Calculated properties

rhombohedral HfAu4Zn2 [R-3m] by DFT (r2SCAN) => maximum ρλ over the transport axes 21.2 ×10⁻¹⁶ Ω m²
Ti5Mn [P4/mmm] by DFT (r2SCAN) => maximum ρλ over the transport axes 27.1 ×10⁻¹⁶ Ω m²
monoclinic Au6GaSn2 [C2/m] by DFT (r2SCAN) => maximum ρλ over the transport axes 20.9 ×10⁻¹⁶ Ω m²
rhombohedral Mg2Ir3Sn2 [R-3m] by DFT (r2SCAN) => maximum ρλ over the transport axes 32.2 ×10⁻¹⁶ Ω m²
ScTi2AlC [P4/mmm] by DFT (r2SCAN) => maximum ρλ over the transport axes 15.1 ×10⁻¹⁶ Ω m²
orthorhombic LuNpPO [Pmc21] by DFT (r2SCAN) => maximum ρλ over the transport axes 227 ×10⁻¹⁶ Ω m²
Hf4GeSiC2 [P-6m2] by DFT (r2SCAN) => maximum ρλ over the transport axes 15.6 ×10⁻¹⁶ Ω m²
tetragonal HfPd5In4 [P4/mmm] by DFT (r2SCAN) => maximum ρλ over the transport axes 27.0 ×10⁻¹⁶ Ω m²
rhombohedral Sr2Pd6SiB [R-3m] by DFT (r2SCAN) => maximum ρλ over the transport axes 24.1 ×10⁻¹⁶ Ω m²
orthorhombic TiCrP [Pnma] by DFT (r2SCAN) => maximum ρλ over the transport axes 58.7 ×10⁻¹⁶ Ω m²
tetragonal MoCr5Si2 [P-4m2] by DFT (r2SCAN) => maximum ρλ over the transport axes 11.3 ×10⁻¹⁶ Ω m²
orthorhombic Sc7Ir2S2 [Imm2] by DFT (r2SCAN) => maximum ρλ over the transport axes 112 ×10⁻¹⁶ Ω m²
NiZn3 [P63/mmc] by DFT (r2SCAN) => maximum ρλ over the transport axes 8.91 ×10⁻¹⁶ Ω m²
orthorhombic Sc2Cu3Ga4 [Cmce] by DFT (r2SCAN) => maximum ρλ over the transport axes 19.3 ×10⁻¹⁶ Ω m²
monoclinic ScFe2Pd8 [C2/m] by DFT (r2SCAN) => maximum ρλ over the transport axes 24.7 ×10⁻¹⁶ Ω m², current spin polarisation P 48 %
monoclinic Sr2Al2Ge2P [C2/m] by DFT (r2SCAN) => maximum ρλ over the transport axes 78.5 ×10⁻¹⁶ Ω m²
ReTc [P-6m2] by DFT (r2SCAN) => maximum ρλ over the transport axes 6.13 ×10⁻¹⁶ Ω m²
orthorhombic HfRhAs [Pnma] by DFT (r2SCAN) => maximum ρλ over the transport axes 266 ×10⁻¹⁶ Ω m²
trigonal In7Ga2 [P-31m] by DFT (r2SCAN) => maximum ρλ over the transport axes 9.62 ×10⁻¹⁶ Ω m²
rhombohedral BaSrIrSi [R3m] by r2SCAN+rVV10 => maximum ρλ over the transport axes 81.9 ×10⁻¹⁶ Ω m²
WMo2Cr3 [Cmmm] by DFT (r2SCAN) => maximum ρλ over the transport axes 10.2 ×10⁻¹⁶ Ω m², current spin polarisation P -25 %
tetragonal AgAu4Zn3 [P4/mmm] by DFT (r2SCAN) => maximum ρλ over the transport axes 10.3 ×10⁻¹⁶ Ω m²
Ti2VPdN [P4/mmm] by DFT (r2SCAN) => maximum ρλ over the transport axes 50.0 ×10⁻¹⁶ Ω m²
orthorhombic LaCo2B6 [Immm] by DFT (r2SCAN) => maximum ρλ over the transport axes 56.5 ×10⁻¹⁶ Ω m²
LaPd6Au6 [Immm] by DFT (r2SCAN) => maximum ρλ over the transport axes 19.4 ×10⁻¹⁶ Ω m²
trigonal Ca3LaPt8 [P3m1] by DFT (r2SCAN) => maximum ρλ over the transport axes 35.4 ×10⁻¹⁶ Ω m²
trigonal Ti3CrGa2C2 [P3m1] by DFT (r2SCAN) => maximum ρλ over the transport axes 104 ×10⁻¹⁶ Ω m²
orthorhombic Hf2CuGa [Amm2] by DFT (r2SCAN) => maximum ρλ over the transport axes 18.9 ×10⁻¹⁶ Ω m²
tetragonal Pd5GeSb [P4/mmm] by DFT (r2SCAN) => maximum ρλ over the transport axes 17.3 ×10⁻¹⁶ Ω m²
orthorhombic La3Cu2Au3 [Cmcm] by DFT (r2SCAN) => maximum ρλ over the transport axes 28.2 ×10⁻¹⁶ Ω m²
orthorhombic ScMoB2 [Pmc21] by DFT (r2SCAN) => maximum ρλ over the transport axes 47.2 ×10⁻¹⁶ Ω m²
orthorhombic Zr3IrPd [Cmcm] by DFT (r2SCAN) => maximum ρλ over the transport axes 17.7 ×10⁻¹⁶ Ω m²